Calculated properties

- Mo2CrN (P63/mmc): r2SCAN meta-GGA cell volume 102.6 Å³, number of formula units Z 2
- BaSiF6 (Fm-3m): r2SCAN+D4 unit cell volume (Z = 4) 624.5 Å³
- VZnGa (P63/mmc): SevenNet-0 (machine-learned potential) (remark: doubtful: it relaxed to a cell whose proportions differ from the given one's by over 8%) conventional cell volume 84.47 Å³, number of atoms in the cell 6
- LaGaH4F2 (I4/mmm): SevenNet-0 (machine-learned potential) unit cell volume (Z = 2) 280.0 Å³
- beta1-NiZn (P4/mmm): DFT (PBEsol) cell volume (Z = 1) 22.87 Å³, volume per atom 11.44 Å³
- Si3As2PCl3 (P31m): r2SCAN+rVV10 unit cell volume (Z = 1) 215.0 Å³, volume per atom 23.89 Å³
- SrPd2P4 (Fddd): r2SCAN meta-GGA unit cell volume 1060 Å³, number of atoms in the cell 56
- Rb3Au2I (Immm): r2SCAN meta-GGA cell volume V (12 atoms) 542.4 Å³
- MgZrO3 (I4/mcm): DFT (PBE) volume of the unit cell 254.0 Å³, number of atoms in the cell 20
- Ag2Cu4Pt (Imm2): DFT (PBEsol) unit cell volume 188.7 Å³, number of atoms in the cell 14, volume per atom 13.48 Å³
- GaAl3As3P (Pmm2): r2SCAN meta-GGA volume of the conventional unit cell 177.9 Å³, number of formula units Z 1
- In3Ga2As2Bi3 (R3m): GAM unit cell volume (hexagonal axes) 1071 Å³, number of formula units Z 3
- FeNi7 (Cmmm): EAM (force field) unit cell volume (Z = 2) 175.6 Å³
- VS2 (R-3m): HSE06+D3(BJ) cell volume V (hexagonal axes, 9 atoms) 153.8 Å³
- VSnTiS6 (Cm): r2SCAN+D3(BJ) conventional cell volume (18 atoms) 359.3 Å³, volume per atom 19.96 Å³
- SrAlInSnO6 (R3): HSE06 hybrid DFT unit cell volume (hexagonal axes) 365.2 Å³, number of formula units Z 3
- SrPd2As2 (P4/mmm): r2SCAN+rVV10 volume of the unit cell 99.40 Å³, number of atoms in the cell 5
- K2BeSnSe4 (I-4): r2SCAN+rVV10 unit-cell volume (Z = 2) 444.8 Å³
- gamma-MnS (P63mc): mBEEF (remark: not the ground state) volume of the unit cell 90.14 Å³, number of atoms in the cell 4
- Hg3Zn3Se3Te2S (P31m): Stillinger-Weber (force field) unit-cell volume (12 atoms) 319.9 Å³, volume per atom 26.66 Å³
- La2Rh2Au (P2/m): PET-OMat-S (machine-learned potential) unit-cell volume (5 atoms) 117.6 Å³
- La3ErO6 (R-3): r2SCAN meta-GGA unit cell volume (hexagonal axes) 1039 Å³, number of atoms in the cell 60
- Pd5Pt7Zn2Al2 (I-42m): DFT (PBEsol) unit-cell volume (32 atoms) 460.8 Å³
- SrAgIn (P-62m): r2SCAN meta-GGA unit cell volume (9 atoms) 244.6 Å³, volume per atom 27.17 Å³